anti-rutile Ti₂N, -1.5% strain applied along the [110] axis by GGA-PBEsol -> D(E) averaged from about 0.2 eV below to about 0.2 eV above E_F 0.481 states/eV per atom, strain energy 3.492 meV/atom, longitudinal stress in uniaxial tension (+) or compression (−) -6.187 GPa